Simulation summary

[r²SCAN+U] Mg2NiO3 in C2/m, at 600 K: heat-carrier mean free path (median) = 33 nm, median v_g of heat-carrying phonons = 4.9 km s⁻¹, median lifetime of heat-carrying phonons = 5.5 ps
[HSE12] Ga2Cu2ScCa in P-3m1, trigonal: elastic stiffness constant C33 = 101.4 GPa, elastic stiffness constant C44 = 29.33 GPa, Poisson's ratio (Hill) = 0.218, longitudinal acoustic velocity (polycrystalline average) = 4.966 km s⁻¹, polycrystalline transverse sound velocity = 2.982 km s⁻¹, Debye characteristic temperature from elastic data = 368.1 K
[r2SCAN] CuRhYGe2 in I-4m2, tetragonal: Cu quadrupolar coupling magnitude = 10.1 MHz, maximum copper nuclear quadrupole resonance (NQR) frequency = 5.07 MHz, electric field gradient V_zz at Ge = 5.73 ×10²¹ V/m², germanium electric field gradient (EFG) asymmetry parameter = 0.88, Ge quadrupolar coupling magnitude = 27.1 MHz, maximum germanium nuclear quadrupole resonance (NQR) frequency = 4.23 MHz
[r2SCAN] Fe8Si2B3 in Pmmn, orthorhombic: electronic density of states at the Fermi level N(E_F) = 0.45 per eV per atom
[r²SCAN+rVV10] HgICl2 in P-1, triclinic: VB1–VB2 splitting = 1.28 eV
[PBEsol] AlV7 in Cmmm, orthorhombic: softest optical mode frequency at q = 0 (negative if unstable) = 139.9 cm⁻¹
[r2SCAN] RhScZnO4 in Imma, orthorhombic, at 600 K: 50% quantile of the κ_L-weighted phonon frequency distribution for a 100 nm grain size = 90 cm⁻¹, 90% quantile of the κ_L-weighted phonon frequency distribution for a 100 nm grain size = 271 cm⁻¹
[r2SCAN] Ru2FeTa in Fm-3m, cubic: heat of formation = -0.31 eV/atom